C<sub>14</sub>H<sub>12</sub>CoN<sub>4</sub>O<sub>2</sub> (C2/c, no. 15)
functional: r²SCAN+rVV10
distance to the next valence band of its spin: 0.00 eV
distance to the valence top of the other spin: 0.82 eV

PdCdK<sub>2</sub>F<sub>6</sub> (Fm-3m, no. 225)
functional: DFT-r2SCAN
distance to the next valence band of its spin: 0.50 eV

RhAcF<sub>7</sub> (P2<sub>1</sub>, no. 4)
functional: DFT-r2SCAN
distance to the next valence band of its spin: 0.00 eV

WScSr<sub>2</sub>O<sub>6</sub> (P2<sub>1</sub>/c, no. 14)
functional: r²SCAN+U
distance to the next valence band of its spin: 0.00 eV